First-principles data

## brownmillerite Ca2Al2O5
DFT (r2SCAN) results
rigidity modulus: 85 GPa
modulus of elasticity: 217 GPa

## La3AgO [Cmcm, #63]
r²SCAN+rVV10 results
rigidity modulus: 19.4 GPa
modulus of elasticity: 52.5 GPa
negative ratio of transverse to axial strain: 0.35
density ρ: 7.11 g/cm³
bulk modulus −V(∂P/∂V): 59.4 GPa
Ranganathan–Ostoja-Starzewski anisotropy index: 0.23

## YMn4Ga8 [I4/mmm, #139]
DFT (r2SCAN) results
rigidity modulus: 45.2 GPa
modulus of elasticity: 114 GPa
negative ratio of transverse to axial strain: 0.26
density ρ: 6.95 g/cm³
bulk modulus −V(∂P/∂V): 76.8 GPa
Ranganathan–Ostoja-Starzewski anisotropy index: 0.08

## SrLaPt2 [Amm2, #38]
DFT (r2SCAN) results
rigidity modulus: 25.6 GPa
modulus of elasticity: 68.4 GPa
negative ratio of transverse to axial strain: 0.33
density ρ: 9.97 g/cm³
bulk modulus −V(∂P/∂V): 68.3 GPa
Ranganathan–Ostoja-Starzewski anisotropy index: 0.41

## CoAs2O6 [P-31m]
DFT (r2SCAN) results
rigidity modulus: 85 GPa
modulus of elasticity: 220 GPa

## SrLa2Ni4Ga2 [C2/m]
DFT (r2SCAN) results
rigidity modulus: 24.3 GPa
modulus of elasticity: 65.9 GPa
negative ratio of transverse to axial strain: 0.36
density ρ: 6.87 g/cm³
bulk modulus −V(∂P/∂V): 76.8 GPa
Ranganathan–Ostoja-Starzewski anisotropy index: 1.4

## Li2Sm2Ge3 [Cmcm, #63]
DFT (r2SCAN) results
rigidity modulus: 52.9 GPa
modulus of elasticity: 126 GPa
negative ratio of transverse to axial strain: 0.19
density ρ: 6.35 g/cm³
bulk modulus −V(∂P/∂V): 68.4 GPa
Ranganathan–Ostoja-Starzewski anisotropy index: 0.28

## Hf3NiPd3As4 [Pm, #6]
DFT (r2SCAN) results
rigidity modulus: 54.7 GPa
modulus of elasticity: 145 GPa
negative ratio of transverse to axial strain: 0.33
density ρ: 10.5 g/cm³
bulk modulus −V(∂P/∂V): 138 GPa
Ranganathan–Ostoja-Starzewski anisotropy index: 0.24